Computed values

Crystal & Space group & Case & Functional & Remark & Surface energy [J/m²] & measured \\
\hline
cadmium diarsenide (CdAs2) & I4122 & (211) surface plane & r2SCAN+rVV10 & - & 0.66 & - \\
Hf3Pd3Al2 & P63/mcm & (11-22) surface & DFT (r2SCAN) & - & 1.93 & - \\
InGa3BP5 & R3m & (11-20) surface, 5.7 Å film & hybrid DFT (HSE06) & doubtful: the cells may differ in a second way, such as a distortion that only some of them made, so their differences needn't come from the stated change & 0.60 & - \\
Ni8AlGe3 & Pm & (101) surface, no spin & DFT (r2SCAN) & - & 1.86 & - \\
ilmenite-type MgGeO3 & R-3 & (11-26) surface & DFT (r2SCAN) & - & 1.41 & - \\
V & Pmma & (110) surface, ending in half a plane of V over V & DFT (r2SCAN) & - & 2.84 & V (bcc, Im-3m): mean surface energy = 2.5 J/m² \\
(10-10) MoHfN2 surface & P-6m2 & - & DFT (r2SCAN) & - & 1.42 & - \\
(001) SnNiSb2 surface & Immm & nonmagnetic calculation & DFT (r2SCAN) & - & 0.58 & - \\
(001) Ti4AgLaBa2O12 surface & I4/mmm & - & DFT (r2SCAN) & - & 1.03 & - \\
(001) CoEr3I3 surface & P21/m & nonmagnetic calculation & r2SCAN+rVV10 & - & 0.19 & - \\
(111) Sn8IrRu surface & C222 & - & DFT (r2SCAN) & - & 0.69 & - \\
(112) Sn9Ga surface & I-4 & - & DFT (r2SCAN) & - & 0.69 & - \\
(201) Ga4ZnCo2Ge surface & Cmm2 & nonmagnetic calculation & r2SCAN+rVV10 & - & 1.20 & - \\
BaFeO3 & I4/mmm & (001) surface & DFT (r2SCAN) & - & 1.07 & - \\
(110) V3Se4 surface & C2/m & t_film = 9.6 Å & DFT (PBEsol) & not the ground state & 0.94 & - \\
Li15Mn4O(PO4)3P4 & P-42m & (106) surface & DFT (r2SCAN) & perhaps lowered by a distortion & 1.14 & - \\
(111) AlCoAcLaO6 surface & P21/m & nonmagnetic calculation & DFT (r2SCAN) & - & 1.81 & - \\
(110) MoWTa4 surface & P4/mmm & t_film = 9.1 Å & DFT (PBEsol) & - & 2.83 & - \\
AgCu7P8N16 & I-4 & (100) surface & DFT (PBEsol) & - & 1.64 & - \\
(121) Ni3B4 surface & Immm & nonmagnetic calculation & DFT (PBEsol) & - & 1.34 & - \\
(110) VNb2 surface & I4/mmm & - & DFT (r2SCAN) & - & 2.19 & - \\
RaTiO3 & P63/mmc & (11-21) surface & r2SCAN+rVV10 & - & 1.43 & - \\
(100) MoSr2O4 surface & Pbca & top layer a half-occupied layer of O, then Sr2MoO2 & r2SCAN+U & - & 1.04 & - \\
(010) SnHgAg2TeS3 surface & Cm & - & DFT (r2SCAN) & - & 0.32 & - \\